Compound, Space group, System, Functional, Remark, Result
Pt2VSe6, P2_1/m, -, r²SCAN+rVV10, -, dNN(V–Se) 2.47 Å; dNN(Pt–Se) 2.49 Å
Ag4AuIn, C2/m, -, r²SCAN, -, Fermi-level density of states g(EF) in the presence of SOC 0.28 per eV per atom
BaLaAuTe2S, Cmcm, -, r²SCAN+rVV10, -, ΔE_hull 52 meV/atom; cohesive energy of the solid 4.70 eV/atom; calculated density 6.94 g/cm³; formation energy per atom including spin-orbit coupling -1.636 eV/atom
Mg2PbAs2, P6_3/mmc, -, Boltzmann equation in r²SCAN+rVV10, -, "proportion of κL due to wave-like phonon tunnelling at room temperature (Boltzmann equation, r2SCAN) 13.00 %; κL,max/κL,min at room temperature (r2SCAN, BTE) 1.15; minimum principal component of κph(300 K) from the BTE at the r²SCAN level 0.86 W m⁻¹ K⁻¹; mean fractional phonon linewidth at room temperature from r²SCAN Boltzmann transport calculations 4.90 %; isotropically averaged lattice contribution to the thermal conductivity at room temperature (vdW-corrected r2SCAN) 0.91 W m⁻¹ K⁻¹"
Ba8Ag2In3, Cmmm, -, r²SCAN, -, dNN(Ba–In) 3.60 Å; dNN(Ba–Ag) 3.61 Å
KCu2TaSe4, Ama2, -, HSE, -, calculated minimum vertical gap between the valence and conduction bands 2.51 eV
Ti3Mn4Si4, Immm, -, r²SCAN, -, Ti 3d PDOS at EF (states/eV/Ti atom) 0.54; Mn 3d PDOS at EF (states/eV/Mn atom) 0.47; Si 3p PDOS at EF (states/eV/Si atom) 0.11
TmZn2, Imma, -, r²SCAN, -, % change in a per 1% change in cell volume 0.29; per cent change in b-axis length for a unit-cell volume change of 1 per cent 0.38; Δc/c0 in percent at a ΔV/V0 of 1% 0.33
chalcopyrite magnesium silicon phosphide, -, "Sb atom occupying a Si lattice site (Sb_{Si}), 1 of 16 replaced", r²SCAN, -, a 5.739 Å; lattice constant c 10.26 Å; average distance from the impurity site to the 4 nearest atoms 2.542 Å; lattice volume change on a per-atom basis 1.266 %
TiRuP, Pnma, -, r²SCAN, -, reflectance at 450 nm 51 %; reflectance at 550 nm 54 %; reflectance at 633 nm 55 %; reflectance at 650 nm 56 %
FeIr7, Fm-3m, -, r²SCAN, not the ground state; doubtful, atomic volume 14 Å³ per atom
La3Mg4Y, P4/mmm, on the lattice of Sr3Mg4Y, r²SCAN, -, bulk modulus K 23 GPa